Calculated properties

## AuF16H4Sb2 (No. 2)
hybrid DFT (HSE06) results
calculated least direct gap: 3.88 eV
calculated band gap with spin-orbit coupling: 3.07 eV

## Rb3BO3 (P21/c)
hybrid DFT (HSE06) results
calculated least direct gap: 4.18 eV
calculated band gap with spin-orbit coupling: 4.18 eV